DFT-PBEsol predicts that Zn4Te3S (space group P-43m) has a cell volume of 204.7 Å³, a number of formula units Z of 1 and a volume per atom of 25.59 Å³.
DFT-r2SCAN predicts that YZnAsS (space group #166) has a cell volume V (hexagonal axes) of 527.5 Å³ and a number of formula units Z of 6.
BEEF-vdW predicts that Zn3As2 (space group #137) has a unit cell volume (40 atoms) of 874.0 Å³.
r2SCAN+rVV10 gives YAgBi2 (space group #129) a volume of the unit cell of 207.6 Å³ and a number of atoms in the cell of 8.
PET-OMAD-S (machine-learned potential) predicts that CuIn (space group #221) has a unit cell volume (Z = 1) of 33.30 Å³ and a volume per atom of 16.65 Å³.
DFT-r2SCAN predicts that YInSc2B2N6 (space group #8) has a unit-cell volume of 272.5 Å³, a number of formula units Z of 2 and a volume per atom of 11.35 Å³.
r2SCAN+rVV10 gives Pd2HfTaSe6 (space group P2/m) a volume of the conventional unit cell (20 atoms) of 458.6 Å³.
r2SCAN+D4+SOC predicts that Cd4Hg4S7Se (space group #156) has a cell volume of 410.9 Å³ and a number of formula units Z of 1.
GFN1-xTB (tight binding) gives 2H-AlP a cell volume V of 86.02 Å³ and a number of atoms in the cell of 4.
DFT-r2SCAN predicts that Er2Mo3Si4 (space group #14) has a cell volume of 296.5 Å³ and a number of formula units Z of 2.
r2SCAN+rVV10 gives CaPbSb2I4 (space group #156) a cell volume V of 313.8 Å³ and a number of formula units Z of 1.
vdW-DF3-opt2 predicts that CsNaCd2Sb2 (space group P-3m1) has a cell volume V of 192.3 Å³, a number of formula units Z of 1 and a volume per atom of 32.06 Å³.
r2SCAN+rVV10 gives CsNaTlBr3 (space group P21/m) a volume of the conventional unit cell (12 atoms) of 422.2 Å³.
DFT-HSE06 gives Zr2TiRh (space group P4/mmm) a cell volume of 74.81 Å³ and a number of atoms in the cell of 4.
r2SCAN+rVV10 predicts that Sr2NiH5 (space group #107) has a volume of the conventional unit cell of 202.7 Å³ and a number of formula units Z of 2.
vdW-DF2 gives FeAlF5 (space group #71) a unit-cell volume of 177.6 Å³ and a number of atoms in the cell of 14.